{"formula": "AlSnSbO6", "sg": "P-31c", "case": "vacancy on the antimony sublattice (V(Sb)), in the growth environment that most promotes this defect", "xc": "r²SCAN with HSE06 band edges", "remark": "further charges may be stable", "formation energy with Fermi level at valence band top (charge -3) [eV]": 17.20, "formation energy with Fermi level at valence band top (charge -4) [eV]": 20.74, "formation energy with Fermi level at valence band top (charge -5) [eV]": 24.67}
{"formula": "stannite Cu2HgGeS4", "case": "vacancy on the mercury sublattice (V(Hg)), in the growth environment that most promotes this defect", "xc": "r²SCAN with HSE06 band edges", "remark": "further charges may be stable", "formation energy with Fermi level at valence band top (charge 0) [eV]": 2.02, "formation energy with Fermi level at valence band top (charge -1) [eV]": 2.06, "formation energy with Fermi level at valence band top (charge -2) [eV]": 2.21}